Simulation summary

## V₅GeB₂ (I4/mcm)
r2SCAN+rVV10 results
conventional cell volume (32 atoms): 360.3 Å³